{"compound": "ZnAlAsS", "space_group": "Pca2_1", "method": "r2SCANh", "total spin moment [μB/formula unit]": 0.00}
{"compound": "TlAgHgTeSe", "space_group": "Pnma", "method": "DFT-r2SCAN", "total spin moment per formula unit [μB]": 0.00}
{"compound": "VFe5", "space_group": "Cmmm", "method": "N12", "remark": "doubtful; another spin order may be lower", "magnetic moment [μB per formula unit]": 9.00}
{"compound": "NbSiAs", "space_group": "P4/nmm", "method": "DFT-PBEsol", "total spin moment [μB per formula unit]": 0.00}
{"compound": "FeW4N6", "space_group": "P-3m1", "method": "DFT-r2SCAN", "remark": "the magnetic order is undecided", "total spin moment per formula unit [μB]": 0.00}
{"compound": "Zr2WN4", "space_group": "C2/m", "method": "DFT-r2SCAN", "net magnetic moment [μB per formula unit]": 0.00}
{"compound": "La2MgGeO6", "space_group": "R-3", "method": "DFT-r2SCAN", "M_tot [μB per formula unit]": 0.00}
{"compound": "Er2BiSe", "space_group": "R-3m", "method": "DFT-PBEsol", "remark": "another spin order may be lower", "total magnetic moment [μB/formula unit]": 4.94}
{"compound": "Mn2FePd6", "space_group": "Fmmm", "method": "EV93", "remark": "not the ground state", "total magnetic moment per formula unit [μB]": 12.68}
{"compound": "Mn3Ir", "space_group": "Pm-3m", "method": "DFT-r2SCAN", "remark": "doubtful", "net magnetic moment [μB/formula unit]": 9.07}
{"compound": "Ir2AlGe2", "space_group": "P-3m1", "method": "DFT-r2SCAN", "magnetic moment [μB per formula unit]": 0.00}
{"compound": "FeMoO4Cl", "space_group": "P4/nmm", "method": "rVV10", "magnetic moment [μB per formula unit]": 0.00}
{"compound": "Cs2Zn2Te5", "space_group": "C2/m", "method": "r2SCAN+rVV10", "magnetic moment per formula unit [μB]": 0.00}
{"compound": "Ca4Ta6O19", "space_group": "I23", "method": "DFT-r2SCAN", "magnetic moment [μB per formula unit]": 0.00}
{"compound": "Co9NiIr2", "space_group": "P-62m", "method": "DFT (LDA)", "remark": "another spin order may be lower", "net magnetic moment [μB/formula unit]": 14.28}
{"compound": "Ag2ZrF8", "space_group": "P-3m1", "method": "DFT-r2SCAN", "total magnetic moment [μB/formula unit]": 0.00}
{"compound": "ThAu2", "space_group": "P6/mmm", "method": "DFT-PBE", "total spin moment [μB/formula unit]": 0.00}
{"compound": "CoCu2", "space_group": "I4/mmm", "method": "DFT-PBEsol", "remark": "another spin order may be lower", "total spin moment [μB per formula unit]": 1.56}
{"compound": "Ti6NiSb2", "space_group": "P-62m", "method": "DFT-r2SCAN", "magnetic moment [μB per formula unit]": 0.00}
{"compound": "MoCoBe", "space_group": "Cmcm", "method": "DFT-r2SCAN", "net magnetic moment [μB per formula unit]": 1.9}
{"compound": "LaYCo4Au4As4", "space_group": "Pm", "method": "AM05", "remark": "another spin order may be lower", "total magnetic moment [μB per formula unit]": 1.16}
{"compound": "Co6NiPd", "space_group": "Pm", "method": "DFT-HSE06", "remark": "another spin order may be lower", "net magnetic moment [μB/formula unit]": 12.36}
{"compound": "La6Ga2Ge", "space_group": "P-62m", "method": "DFT-r2SCAN", "total magnetic moment per formula unit [μB]": 3.86}
{"compound": "Ba3BiP", "space_group": "Pnma", "method": "r2SCAN+rVV10", "magnetic moment [μB/formula unit]": 0.00}
{"compound": "Cr2SeSBr", "space_group": "Pnma", "method": "DFT-r2SCAN", "total spin moment per formula unit [μB]": 0.00}
{"compound": "AlAsTe3", "space_group": "C2/m", "method": "HSEsol", "magnetic moment [μB/formula unit]": 0.00}
{"compound": "fcc FeH", "method": "DFT-r2SCAN", "net moment [μB/formula unit]": 2.55}
{"compound": "NdInTe2", "space_group": "R-3m", "method": "r2SCAN+rVV10", "remark": "4f moments left out", "total magnetic moment [μB/formula unit]": 0.00}
{"compound": "Ti3O", "space_group": "P6_322", "method": "DFT-r2SCAN", "total magnetic moment [μB per formula unit]": 0.00}
{"compound": "LiMg6Ga2AlTe9", "space_group": "P2/c", "method": "r2SCAN+rVV10", "total magnetic moment [μB/formula unit]": 0.00}
{"compound": "InCr2VO6", "space_group": "R3", "method": "r2SCAN+U", "magnetic moment [μB per formula unit]": 0.00}
{"compound": "Re2CoSi", "space_group": "F-43m", "method": "DFT-PBE", "remark": "another spin order may be lower", "total magnetic moment [μB per formula unit]": 1.85}